Calculated properties

Task: estimate the r2SCAN result for HfZr4C5 (I4/mmm).
Answer: electron–phonon coupling constant λ 0.20, proportion of the total e-ph coupling strength λ carried by the three lowest-lying branches 10 %, critical temperature for superconductivity 0.00 K, anisotropic superconducting transition temperature 0.00 K, γ (with electron-phonon mass enhancement) 3.6 mJ/(K² mol of formula units) and density of states at the Fermi level for both spins 0.13 per eV per atom

Task: estimate the r2SCAN+rVV10 result for rhombohedral YHIBr (R3m).
Answer: shortest Y–H distance 2.25 Å, shortest Y–Br distance 2.93 Å and shortest H–I distance 3.09 Å

Task: estimate the MACE-MPA-0 (machine-learned potential) result for rhombohedral Nb2Ru3Co (R-3m).
Answer: lowest optical phonon frequency at Γ (imaginary shown as negative) -68.95 cm⁻¹

Task: estimate the r2SCAN with HSE06 band edges result for Ge on B's site in SrB2O4 (Pbcn) (remark: further charges may be stable).
Answer: (+1/−1) defect level above the top of the valence band 3.21 eV and (+1/−1) defect level below the bottom of the conduction band 3.62 eV

Q: What does r2SCAN with the gap of HSE06, with independent particles give for orthorhombic ordered Mg0.25Zn0.75O (Pmn2_1)?
A: The Im(ñ) of the film at 248 nm is 0.29 and the film RI at 248 nm is 1.91.

Task: estimate the r2SCAN result for a (110) slab of orthorhombic Cs2Pt3Te4 (Fmmm) (d_slab = 12.1 Å).
Answer: WF 4.0 eV

Q: What does r2SCAN give for rhombohedral KIF6 (R-3)?
A: The electron effective mass is 3.70 m₀.

Task: estimate the r2SCAN with HSE06 band edges result for Co_C in 4H-SiC (2a position with (x, y, z) = (0, 0, 0.19)).
Answer: ZPL for capture of a valence-band hole (initial charge state 0) 2.38 eV, Franck–Condon relaxation energy on hole trapping by the 0 charge state 0.64 eV, avg. phonon energy (h⁺ capture at q = 0) 55 meV, lower-bound Huang-Rhys factor for capture of a hole by the defect with charge 0 11.6, classical hole capture barrier (q = 0) 1.19 eV and peak emission energy Eem for hole capture at charge 0 (if radiative) 1.74 eV

Task: estimate the r2SCAN+rVV10 result for monoclinic AgCd5Cl12 (C2/m).
Answer: mean atomic volume 25 A^3/atom

Q: What does r2SCAN+rVV10 give for orthorhombic RbKPb2Cl6 (Amm2)?
A: The energy above the hull (EAH) is 63 meV per atom, the E_coh per atom is 3.34 eV atom⁻¹, the ρ is 3.77 g/cc and the energy of formation including the spin-orbit interaction is -1.692 eV atom⁻¹.

Q: What does r2SCAN give for rhombohedral Mg3Rh3Sn (R-3m)?
A: The plasma frequency ωp is 3.64 eV, the root-mean-square Fermi velocity is 7.72 ×10⁵ m/s, the product of resistivity and mean free path is 29.9 ×10⁻¹⁶ Ω m², the min. plasma freq. is 3.37 eV, the maximum plasma energy ħω_p is 3.77 eV and the ρλ product along the best axis is 26.8 ×10⁻¹⁶ Ω m².

Q: What does r2SCAN give for monoclinic Fr2NbF6 (C2/m)?
A: The electron DOS effective mass is 21 m₀, the effective conduction band density of states (300 K) is 2.5e+21 cm⁻³, the E(next same-spin CB) − E(lowest CB) is 0.00 eV, the energy offset to the CBM of the other spin channel is 0.44 eV, the effective mass (holes) is 49 m₀ and the hole density-of-states effective mass is 18 m₀.

Q: What does r2SCAN give for tetragonal VCoRh2 (P4/mmm)?
A: The V 3d partial density of states at the Fermi level per eV per V atom is 0.64, the Co 3d partial density of states at the Fermi level per eV per Co atom is 0.93 and the Rh 4d partial density of states at the Fermi level per eV per Rh atom is 0.34.

Task: estimate the r2SCAN result for cubic Rb2KHoF6 (Fm-3m).
Answer: mean atomic volume 20 A^3/atom

Q: What does optB88-vdW give for rhombohedral Ta2PtGa3 (R-3m)?
A: The average DOS within approximately ±0.2 eV of the Fermi level is 0.394 states/eV per atom.

Q: What does OFR2 give for tetragonal Cd2SnGeP4 (I-4)?
A: The mean atomic volume is 24 A^3/atom.

Task: estimate the HSE06 + spin-orbit coupling result for holes in tetragonal BaPt2S3 (P4_12_12).
Answer: thermopower at 300 K for a doping level of 1e+18 cm⁻³ 520 μV K⁻¹, thermopower at 300 K for a doping level of 1e+19 cm⁻³ 324 μV K⁻¹, thermopower at 300 K for a doping level of 1e+20 cm⁻³ 151 μV K⁻¹ and thermopower at 300 K for a doping level of 1e+21 cm⁻³ 75 μV K⁻¹

Task: estimate the HSE06 result for trigonal RbMgSbI6 (P312) (external pressure of 4 GPa) (remark: without LO-TO splitting).
Answer: ω_max(Γ) 248 cm⁻¹

Q: What does r2SCAN give for beta-PtO2 (Pnnm)?
A: The highest longitudinal-optic (LO) polar mode frequency is 731 cm⁻¹.

Task: estimate the r2SCAN result for orthorhombic YPdAl (Pnma).
Answer: electrical resistivity along the a axis at 300 K 32 μΩ·cm, ρb(300 K) 26 μΩ·cm and electrical resistivity along the c axis at 300 K 55 μΩ·cm

Task: estimate the PET-OMat-S (machine-learned potential) result for triclinic Mg3ZnAl2P2N8 (P1) (remark: without LO-TO splitting).
Answer: ω_max(Γ) 916 cm⁻¹

Q: What does r2SCAN give for NaInSiF6 (P312)?
A: The energy above the hull (EAH) is 35 meV per atom, the E_coh per atom is 4.51 eV atom⁻¹ and the ρ is 3.20 g/cc.

Task: estimate the r2SCAN+rVV10 result for orthorhombic Na2NpCl5 (Cmcm).
Answer: electron effective mass along the a axis 6.3 m₀

Q: What does r2SCAN+rVV10 give for GaSnO2 (P21/c)?
A: The mean atomic volume is 15 A^3/atom.